crystal; symmetry; functional; reflectance (450 nm) [%]; reflectance (550 nm) [%]; reflectance (633 nm) [%]; reflectance (650 nm) [%]
NdPtSi; I41md; DFT-r2SCAN; 34; 49; 54; 54
Mg3Ga9Al2; #71; DFT-r2SCAN; 80; 80; 77; 77
Ni8Ga2Si; #12; DFT-r2SCAN; 50; 59; 63; 64
Y2MgIr2; #15; DFT-r2SCAN; 49; 48; 51; 52
ZnGa4; #69; DFT-r2SCAN; 92; 89; 91; 91
SrHgSn; P63mc; DFT-r2SCAN; 60; 67; 67; 67
CuSn; #62; DFT-r2SCAN; 72; 76; 73; 72
Ca2PdPt3Si4; #115; DFT-r2SCAN; 48; 62; 64; 66